DFT results

According to r2SCAN with HSE06's shift, Sn0.68Al0.18In0.14O1.84 glass (remark: a learned potential made the glass) has a real part of the refractive index at 633 nm of 2.024.
According to r2SCAN with HSE06's shift, Sn0.56Al0.31Mg0.13O1.715 glass (remark: a learned potential made the glass) has a real part of the refractive index at 633 nm of 1.911.